Computed values

* CaNb₄O₁₁ in P6₃22, No. 182: HSE06 theoretical E_gap 4.24 eV
* MgCdPtO4 in Imma: HSE06 theoretical E_gap 2.67 eV
* Ti4AlN3 in P63/mmc, +3% biaxial strain in the (10-10) plane, other dimensions held: HSE12s theoretical E_gap 0.00 eV; vs experimental value: unstrained Ti4AlN3 (P63/mmc): band gap 0 eV (a metal, no gap)
* C₈H₈N₂Na₂O₁₄U in P-1, No. 2: HSE06 theoretical E_gap 3.65 eV
* LaCoSb₂ in P4/nmm, No. 129: HSE06 theoretical E_gap 0.00 eV
* Cs₂VCl₄F₂ in C2/m, No. 12: r2SCAN+U+rVV10 theoretical E_gap 1.66 eV
* HfZrGa in P4/nmm, No. 129: r2SCAN+SOC theoretical E_gap 0.00 eV
* Ti27BC27 in P3m1, no spin: r2SCAN theoretical E_gap 0.00 eV